Ni2AuSn4 (space group R-3m) by r²SCAN -> phonon cutoff energy 26 meV
Nd3Pt2 (space group R-3) by r²SCAN -> phonon cutoff energy 17 meV
Sc2MgRh4Ga (space group P4/mmm) by r²SCAN -> phonon cutoff energy 43 meV
Y2Ga2Te (space group R-3m) by r²SCAN -> phonon cutoff energy 31 meV
β-indium monoselenide, electron carriers by PBEsol on HSE06 bands -> phonon cutoff energy 28 meV
ordered AlSb0.5As0.5 (space group P-4m2), electron carriers by PBEsol on HSE06 bands -> phonon cutoff energy 46 meV
WRu3 (space group P6_3/mmc) by r²SCAN -> phonon cutoff energy 33 meV
HfRuIrIn (space group F-43m) by r²SCAN -> phonon cutoff energy 28 meV